Computed values

dielectric-dependent PBE0 gives the a-Y0.9Al0.1O1.5/Ge interface (remark: a learned potential made the glass; this method failed its lab check) a calculated forbidden gap width of the dielectric of 5.844 eV.
dielectric-dependent PBE0 predicts that the a-Ba0.7Nb0.3O1.45/4H-SiC interface (remark: a learned potential made the glass) has a calculated forbidden gap width of the dielectric of 5.076 eV.
dielectric-dependent PBE0 predicts that amorphous Ca2La2O5 on Si (remark: a learned potential made the glass; this method failed its lab check) has a calculated forbidden gap width of the dielectric of 5.055 eV.
dielectric-dependent PBE0 predicts that the a-B0.5Ti0.5O1.5N0.17/4H-SiC interface (remark: a learned potential made the glass) has a calculated forbidden gap width of the dielectric of 5.074 eV.
dielectric-dependent PBE0 predicts that amorphous TiO2 on GaN (remark: a learned potential made the glass) has a calculated forbidden gap width of the dielectric of 4.661 eV.
dielectric-dependent PBE0 gives the a-Tm0.7Sr0.3O1.35/GaN interface (remark: a learned potential made the glass; 4f levels left out) a calculated forbidden gap width of the dielectric of 5.290 eV.
dielectric-dependent PBE0 predicts that the a-Ga0.7Al0.3O1.09N0.27/GaN interface (remark: a learned potential made the glass) has a calculated forbidden gap width of the dielectric of 4.340 eV.
dielectric-dependent PBE0 predicts that the a-Ga0.8Sn0.2O1.6/GaN interface (remark: a learned potential made the glass) has a calculated forbidden gap width of the dielectric of 4.153 eV.
dielectric-dependent PBE0 predicts that the a-Si0.8Al0.2O1.9/4H-SiC interface (remark: a learned potential made the glass) has a calculated forbidden gap width of the dielectric of 8.977 eV.